DFT results

Crystal	Symmetry	Method	Result
Cu2 S2 Se1 Si1	Imm2	DFT-PBEsol	cell volume V 217.6 Å³; number of atoms in the cell 12
Y2FeAlO6	Fm-3m	PET-OMat-S (machine-learned potential)	cell volume V 419.7 Å³; number of formula units Z 4
ScIn2GaN4	Cmmm	SevenNet-l3i5 (machine-learned potential)	cell volume V 191.1 Å³; number of formula units Z 2; volume per atom 11.94 Å³
In2 Nb1 Rh4 Ta3	Amm2	DFT-PBEsol	cell volume V 332.0 Å³; number of atoms in the cell 20